Simulation summary

| Crystal | Space group | System | Method | Remark | Result |
|---|---|---|---|---|---|
| Pnma K<sub>2</sub>SO<sub>4</sub>(010)/F-43m NbFeSb(110) | - | - | r2SCAN+rVV10 with HSE06 band edges | - | valence band offset of K<sub>2</sub>SO<sub>4</sub> with respect to NbFeSb -4.37 eV; conduction band offset of K<sub>2</sub>SO<sub>4</sub> with respect to NbFeSb 1.96 eV |
| monoclinic hafnium oxide | - | scandium–silicon complex (Sc<sub>Hf</sub>–Si<sub>Hf</sub>) | DFT-HSE06 | the host may rearrange around Sc_Hf(+1) | pairing energy (Sc<sub>Hf</sub> (q = +1) + Si<sub>Hf</sub> (q = +1) -> (Sc<sub>Hf</sub>–Si<sub>Hf</sub>) (q = +2), energy cost of separating the pair) 0.42 eV |
| Y<sub>2</sub>Ni<sub>3</sub>PdGe<sub>4</sub> (yttrium nickel palladium germanide) | P-4m2 | - | DFT-r2SCAN | - | superconducting Tc (mu* = 0.10) 0.99 K; superconducting Tc (mu* = 0.16) 0.19 K |
| Al<sub>4</sub>Si<sub>2</sub>O<sub>8</sub>(OH)F<sub>3</sub> | Pc | - | DFT-r2SCAN | - | E<sub>f</sub> -3.20 eV per atom |
| P4<sub>2</sub>/nmc ZrO<sub>2</sub>(001)/C2/m Al<sub>2</sub>O<sub>3</sub>(100) interface | - | - | r2SCAN+rVV10 | - | ideal work of separation 0.44 J/m²; shortest interatomic distance across the interface 2.04 angstrom; interfacial dipole -0.67 eV |
| Ti12PdAl3 | P4/mmm | - | DFT-r2SCAN | - | zz component of the Pd electric-field-gradient tensor in its principal axis system -2.07 ×10²¹ V/m²; Pd quadrupolar asymmetry parameter η<sub>Q</sub> 0.00; Pd quadrupolar coupling magnitude 33.0 MHz; highest Pd NQR frequency 9.89 MHz |
| BaW<sub>2</sub>TeO<sub>9</sub> | P2<sub>1</sub> | nitrogen atom occupying an oxygen lattice site, site 2a at 0.21 0.68 0.06 | r2SCAN with HSE06 band edges | - | ZPL position for electron capture by a center of charge 0 2.84 eV; relaxation energy for electron capture in charge state 0 1.15 eV; ⟨ħω⟩ (e⁻ capture, initial q = 0) 55 meV; lower bound on the Huang–Rhys factor S for electron capture in charge state 0 20.9; classical barrier for nonradiative electron capture in the 0 charge state 0.62 eV; emission peak energy for radiative electron capture in charge state 0 1.69 eV |
| Mn<sub>8</sub>O<sub>13</sub>F<sub>3</sub> | P1 | - | DFT-HSE06 | - | calculated E<sub>g</sub> (direct) 0.12 eV |
| La<sub>2</sub>NICl<sub>2</sub> | C2/m | - | r2SCAN+rVV10 | - | E<sub>hull</sub> 55 meV/atom; energy of cohesion 5.22 eV per atom; volumetric mass density 4.87 g cm⁻³; SOC-corrected formation energy -2.328 eV per atom |
| Y<sub>2</sub>Fe<sub>2</sub>Ga<sub>2</sub>C (yttrium iron gallium carbide) | C2/m | - | DFT-r2SCAN | - | maximum sphere-projected spin moment 2.23 μB |
| Au<sub>2</sub>InSbSe<sub>4</sub> | P1 | at 300 K | r2SCAN+rVV10 | - | phonon thermal conductivity along the a axis 0.40 W/m-K; lattice thermal conductivity along the b axis 0.54 W/m-K; LTC along the c-axis 0.49 W/m-K |
| Ba2ScTaS6 | P21/c | - | HSE06+SOC | - | intrinsic thermopower along the most conductive direction at 900 K -607 μV/K; intrinsic S at T = 900 K along the principal axis with the second-largest σ -587 μV/K; zero-doping Seebeck coefficient at 900 K in the third most conductive principal direction -568 μV/K |
| monoclinic copper germanium sulfide | - | - | DFT-r2SCAN | - | conduction-band effective mass 0.13 mₑ |
| Ba<sub>3</sub>GeO<sub>5</sub> | I4/mcm | (100)-oriented surface, Ba-terminated, with 2 O beneath | DFT-r2SCAN | - | surface energy γ 0.77 J/m² |
| Ni<sub>5</sub>Ti(PO<sub>4</sub>)<sub>6</sub> | R3 | - | r2SCAN+U | - | zz component of the Ti electric-field-gradient tensor in its principal axis system 0.09 ×10²¹ V/m²; Ti quadrupolar asymmetry parameter η<sub>Q</sub> 0.00; Ti quadrupolar coupling magnitude 0.553 MHz; highest Ti NQR frequency 0.119 MHz |
| SrRh<sub>3</sub>Ge<sub>2</sub> (strontium rhodium germanide) | P6/mmm | - | DFT-r2SCAN | - | zz component of the Sr electric-field-gradient tensor in its principal axis system 5.01 ×10²¹ V/m²; Sr quadrupolar asymmetry parameter η<sub>Q</sub> 0.00; Sr quadrupolar coupling magnitude 37.0 MHz; highest Sr NQR frequency 6.16 MHz; zz component of the Rh electric-field-gradient tensor in its principal axis system 5.00 ×10²¹ V/m²; Rh quadrupolar asymmetry parameter η<sub>Q</sub> 0.40 |
| HfTiB<sub>4</sub> (hafnium titanium boride) | P6/mmm | - | DFT-r2SCAN | - | imaginary part of the interband dielectric function at 0.5 eV 31; imaginary part of the interband dielectric function at 0.75 eV 33; imaginary part of the interband dielectric function at 1 eV 34; imaginary part of the interband dielectric function at 1.25 eV 33; imaginary part of the interband dielectric function at 1.5 eV 29; imaginary part of the interband dielectric function at 2 eV 23 |
| Sc<sub>5</sub>ZrN<sub>4</sub> (scandium zirconium nitride) | C2/m | - | DFT-r2SCAN | - | calculated band-gap energy 0.00 eV |
| Ag<sub>2</sub>Ga<sub>2</sub>TeS<sub>3</sub> | C2 | tellurium-on-sulfur antisite defect, site 4c at 0.25 0.71 0.7, in the growth that favours it most | r2SCAN with HSE06 band edges | - | E<sub>form</sub> at the VBM (q = 0) 0.18 eV |
| intermetallic HfRh<sub>2</sub>Fe | P4/mmm | - | HSE12 | not the ground state; doubtful: the cell isn't fully relaxed; without LO-TO splitting | ω<sub>max</sub>(Γ) 234 1/cm |
| intermetallic CoGa<sub>4</sub> | Im-3m | (100)-oriented surface, Co-terminated, with 4 Ga beneath | DFT-r2SCAN | - | work function φ 4.34 eV |
| Na3Sb3O6(AsO4)2 | P21/c | - | DFT-r2SCAN | - | volume 12.8 Å³/atom |
| BaCa<sub>2</sub>Ge<sub>3</sub>O<sub>9</sub> | P-1 | - | DFT-r2SCAN | - | number of 5p electrons per barium atom in filled states 5.9; centre of gravity of the occupied Ba 5p states with respect to the top of the valence band -10.31 eV; number of 4s electrons per germanium atom in filled states 0.5; centre of gravity of the occupied Ge 4s states with respect to the top of the valence band -6.85 eV; number of 4p electrons per germanium atom in filled states 1.0; centre of gravity of the occupied Ge 4p states with respect to the top of the valence band -3.76 eV |
| gold difluoride | Cmce | - | r2SCAN+rVV10 | - | distance between the nearest gold and fluorine atoms 2.10 angstrom |